Simulation summary

Task: estimate the HSE06 + SOC result for Sc2Te3 [R-3].
Answer: Seebeck coefficient at zero doping and T = 300 K 480 μV/K, Seebeck coefficient at zero doping and T = 600 K 264 μV/K and Seebeck coefficient at zero doping and T = 900 K 195 μV/K